DFT results

Task: estimate the r2SCAN result for CsHgF (space group P4/nmm).
Answer: unit cell volume (Z = 2) 177.3 Å³

Task: estimate the r2SCAN result for V₂Ni (space group P4/nmm).
Answer: cell volume 73.44 Å³ and number of formula units Z 2

Q: What does PBEsol give for Ba₂MgSeO₆ (space group Fm-3m)?
A: The cell volume (40 atoms) is 498.7 Å³.

Q: What does PBE give for Lu₂Zr₃Al₃ (space group Amm2)?
A: The conventional cell volume is 350.9 Å³, the number of formula units Z is 2 and the volume per atom is 21.93 Å³.